First-principles data

r2SCAN run on Co3Pt5 (Cmmm, No. 65) finished: S_vib at 50 K = 29.6 J/(mol K), S_vib at 100 K = 101.6 J/(mol K), S_vib at 200 K = 214.4 J/(mol K), S_vib at 298 K = 289.6 J/(mol K), S_vib at 600 K = 425.6 J/(mol K), S_vib at 1000 K = 526.4 J/(mol K)
PBEsol+DMFT run on CaAgCu3Ni (Cm, No. 8) finished: linear specific heat coefficient γ = 4.896 mJ/(mol K²)
r2SCAN run on Mn3RhN antiperovskite finished: formation energy relative to the convex hull = 0.0 meV per atom, energy of cohesion = 4.50 eV per atom, N(EF) = 0.39 per eV per atom, unrenormalised electronic heat capacity coefficient = 4.65 mJ/(mol K²), mass density = 7.73 g/cm^3
r2SCAN run on ScMn2Co9 (R-3m, No. 166) finished: formation energy relative to the convex hull = 57 meV per atom, energy of cohesion = 4.52 eV per atom, N(EF) = 0.84 per eV per atom, unrenormalised electronic heat capacity coefficient = 23.8 mJ/(mol K²), mass density = 7.55 g/cm^3
r2SCAN run on W3Ge (Pm-3n) finished: formation energy relative to the convex hull = 176 meV per atom, energy of cohesion = 6.77 eV per atom, N(EF) = 0.41 per eV per atom, unrenormalised electronic heat capacity coefficient = 3.84 mJ/(mol K²), mass density = 16.96 g/cm^3, ΔHf (incl. SOC) = 0.203 eV per atom
PBEsol+DMFT run on TiMn2Ga (Fm-3m, No. 225), -1.2% biaxial strain in the (001) plane finished: linear specific heat coefficient γ = 61.00 mJ/(mol K²)
r²SCAN, harmonic, at constant volume run on Ca4PtO6 (R-3c, No. 167) finished: isochoric heat capacity at 298 K from r2SCAN harmonic lattice dynamics = 222 J/(mol K)
r2SCAN run on V3CP (Pnma, No. 62) finished: formation energy relative to the convex hull = 15 meV per atom, energy of cohesion = 5.79 eV per atom, N(EF) = 0.65 per eV per atom, unrenormalised electronic heat capacity coefficient = 7.70 mJ/(mol K²), mass density = 5.88 g/cm^3